## O12P3U2 (No. 9)
r²SCAN+U results
hull distance: 0.0 meV per atom
mass per unit volume: 4.28 g/cm³

## K2PaS6U (No. 123)
r²SCAN+rVV10 results
hull distance: 22 meV per atom
cohesion energy: 4.99 eV per atom
mass per unit volume: 4.38 g/cm³
energy of formation including the spin-orbit interaction: -1.690 eV per atom

## Br12EuLa6Os (No. 2)
r²SCAN+rVV10 results
hull distance: 11 meV per atom
cohesion energy: 4.66 eV per atom
mass per unit volume: 4.84 g/cm³

## CaF6Re (No. 148)
DFT (r2SCAN) results
hull distance: 0.0 meV per atom
cohesion energy: 4.92 eV per atom
mass per unit volume: 4.29 g/cm³
energy of formation including the spin-orbit interaction: -3.050 eV per atom

## Cl4NaSc (No. 15)
r²SCAN+rVV10 results
hull distance: 27 meV per atom
cohesion energy: 4.13 eV per atom
mass per unit volume: 2.30 g/cm³

## Al2Br8Pu (No. 15)
r²SCAN+rVV10 results
hull distance: 51 meV per atom
cohesion energy: 3.50 eV per atom
mass per unit volume: 4.24 g/cm³
energy of formation including the spin-orbit interaction: -1.372 eV per atom

## As2Ba2O10Pu (No. 12)
DFT (r2SCAN) results
hull distance: 0.0 meV per atom
cohesion energy: 5.17 eV per atom
mass per unit volume: 5.50 g/cm³
energy of formation including the spin-orbit interaction: -2.430 eV per atom

## AmNpO6Ra2 (No. 2)
r²SCAN+U results
hull distance: 8 meV per atom
mass per unit volume: 9.71 g/cm³

## GeRu2Zr (No. 225)
DFT (r2SCAN) results
hull distance: 0.0 meV per atom
cohesion energy: 6.20 eV per atom
mass per unit volume: 9.98 g/cm³

## CoO4P (No. 14)
r²SCAN+U results
hull distance: 72 meV per atom
mass per unit volume: 3.08 g/cm³

## AcO6SbSr2 (No. 14)
DFT (r2SCAN) results
hull distance: 15 meV per atom
cohesion energy: 5.48 eV per atom
mass per unit volume: 6.59 g/cm³
energy of formation including the spin-orbit interaction: -2.802 eV per atom

## CsMg4BiSb2 (P4/mmm)
r²SCAN+rVV10 results
hull distance: 16 meV per atom
cohesion energy: 2.60 eV per atom
mass per unit volume: 4.38 g/cm³
energy of formation including the spin-orbit interaction: -0.564 eV per atom

## MgHgTe2 (Pmn21)
r²SCAN+rVV10 results
hull distance: 12 meV per atom
cohesion energy: 2.47 eV per atom
mass per unit volume: 5.86 g/cm³
energy of formation including the spin-orbit interaction: -0.587 eV per atom

## CdNa2Se4Sn (No. 82)
r²SCAN+rVV10 results
hull distance: 34 meV per atom
cohesion energy: 3.09 eV per atom
mass per unit volume: 4.17 g/cm³
energy of formation including the spin-orbit interaction: -0.858 eV per atom

## C6H6Br2Cl2CuN4 (No. 15)
r²SCAN+rVV10 results
hull distance: 232 meV per atom
cohesion energy: 4.40 eV per atom
mass per unit volume: 2.44 g/cm³

## Cl2F4GeTl2 (No. 12)
r²SCAN+rVV10 results
hull distance: 38 meV per atom
cohesion energy: 3.68 eV per atom
mass per unit volume: 6.09 g/cm³
energy of formation including the spin-orbit interaction: -1.976 eV per atom

## K2GdCl5 (Pnma)
r²SCAN+rVV10 results
hull distance: 0.0 meV per atom
cohesion energy: 4.14 eV per atom
mass per unit volume: 3.27 g/cm³

## Eu2I2Te (No. 164)
r²SCAN+rVV10 results
hull distance: 10 meV per atom
cohesion energy: 3.93 eV per atom
mass per unit volume: 5.70 g/cm³
energy of formation including the spin-orbit interaction: -1.875 eV per atom

## CaCo4O8 (No. 12)
r²SCAN+U results
hull distance: 38 meV per atom
mass per unit volume: 4.49 g/cm³

## C4H4Li2O6 (No. 5)
r²SCAN+rVV10 results
hull distance: 131 meV per atom
cohesion energy: 4.96 eV per atom
mass per unit volume: 1.88 g/cm³

## (C10H10N2)(C4O4) (No. 2)
r²SCAN+rVV10 results
hull distance: 284 meV per atom
cohesion energy: 5.28 eV per atom
mass per unit volume: 1.64 g/cm³

## EuClF (P4/nmm)
DFT (r2SCAN) results
hull distance: 182 meV per atom
cohesion energy: 4.77 eV per atom
mass per unit volume: 5.27 g/cm³

## LaPS4 (P21/c)
r²SCAN+rVV10 results
hull distance: 51 meV per atom
cohesion energy: 4.63 eV per atom
mass per unit volume: 3.20 g/cm³

## B2CuF8Rb (No. 148)
DFT (r2SCAN) results
hull distance: 53 meV per atom
cohesion energy: 4.82 eV per atom
mass per unit volume: 3.34 g/cm³